Calculated properties

Calculations on Cu₅O₁₀V₂ [P1̄] with r2SCAN+U yield a phonon mean free path at 50% cumulative lattice thermal conductivity at 300 K (BTE, r2SCAN+U) of 8.7 nm, a r2SCAN+U BTE 4ph share of heat-carrying phonon scattering at T = 300 K of 25.0 % and a proportion of r2SCAN+U κ_lat remaining with grain-boundary scattering in 50 nm grains at 300 K of 78.8 %.